DFT results

crystal, symmetry, case, method, remark, result
SnS2, "I41/amd, #141", "In(Sn) defect, 1/8 substitution", GGA-PBE, "doubtful: the moment doesn't fit the electron count, so bands are partly filled on this k-mesh", M_tot per cell 0.863 μ_B; max. atomic spin moment ms 0.080 μ_B
PaTl3, "Pm-3m, #221", -, r²SCAN, -, site magnetic moment (max.) 1.46 μ_B; saturation magnetic polarisation Js 0.00 T; magnitude of the spin polarisation P at the Fermi energy 0.0 %; ferromagnetic stabilization energy relative to the lowest competing magnetic order -63 meV per magnetic atom
MgCdZn2O4, "Amm2, #38", -, GGA-PBE, doubtful, ε(0) 9.5
W3Re2, "R-3m, #166", -, GGA-PBEsol, -, basal-plane ρλ 5.482 10⁻¹⁶ Ω m²; ρλ along the c-axis 7.512 10⁻¹⁶ Ω m²; VRH Poisson's ratio 0.302; vL (polycrystal) 5.267 km/s; shear sound speed (polycrystalline) 2.807 km/s; Debye temperature from elastic constants 376.3 K